Calculated properties

According to r²SCAN, Ti3SiN4 [Pm-3m] (remark: has imaginary modes) has a most negative vibrational frequency of the lattice of -435 1/cm and an upper limit of the phonon spectrum of 627 1/cm.

At the r²SCAN level, KCu3O2(AsO4)2 [C2/m] (remark: has imaginary modes) shows a most negative vibrational frequency of the lattice of -43 1/cm.

According to r²SCAN, Na2ZnV2O7 [P-42_1m] (remark: has imaginary modes) has a most negative vibrational frequency of the lattice of -54 1/cm, an upper limit of the phonon spectrum of 995 1/cm and a maximum longitudinal phonon frequency at the Gamma point of 995 1/cm.

According to r2SCAN+rVV10, C8H16CuF6N4O4V [P2/c] (remark: has imaginary modes) has a most negative vibrational frequency of the lattice of -36 1/cm, an upper limit of the phonon spectrum of 3730 1/cm and a maximum longitudinal phonon frequency at the Gamma point of 3730 1/cm.